Computed values

calcite-type indium borate, -1% strain applied along the [1$\bar{1}$00] axis; PBEsol (remark: doubtful); hole mass (harmonic mean over directions) 1.456 m_e
diamond (carbon), As–O defect pair (AsC–OC); HSE06; binding energy (positive if they attract) (Fermi level at the valence band's top) -0.45 eV
silver bismuth sulfide AgBi$_2$S$_4$ (Fd$\bar{3}$m); r²SCAN+rVV10; shear modulus 12.5 GPa; Young's modulus 35.1 GPa; Poisson ratio 0.41; density 6.09 g/cm³; hydrostatic bulk modulus 63.9 GPa; universal anisotropy index 1.6
Hf2TaV3C4 (C2); PET-MAD-S 1.6 (machine-learned potential); bulk modulus 193 GPa
siderite (iron carbonate) (R$\bar{3}$c); vdW-DF2; lattice constant a 4.788 Å; lattice constant c 15.684 Å; vs expt.: a = 4.689, c = 15.373 Å (siderite)
calcium silver silicide Ca$_2$AgSi$_3$ (Fmmm); r²SCAN; unscreened plasma energy of free electrons 1.93 eV; least unscreened plasma energy over polarisations 1.61 eV; lowest plasmon 13.56 eV; sunlight absorbed by an opaque piece 58 %; daylight through a 10 nm film 27 %; width of hyperbolic range 0.02 eV
NbPt$_6$Sn intermetallic (P4/mmm); r²SCAN; colour CIELAB (L*) 81; colour CIELAB (a*) 0.00; colour CIELAB (b*) -2; colour CIELAB (C*) 2
lead nickel protactinium sulfide Pb$_2$NiPaS$_5$ (Cmc2$_1$); r²SCAN; electron density of states mass 5.4 m_e; effective density of conduction states at 300 K 3.2e+20 per cm³; distance to the next conduction band of its spin 0.01 eV; hole mass 6.4 m_e; hole density of states mass 6.6 m_e; effective density of valence states at 300 K 4.2e+20 per cm³